We ran DFT (r2SCAN) on RuAcRa2O6 [C2/m] and found that its Curie Weiss temperature is -165 K.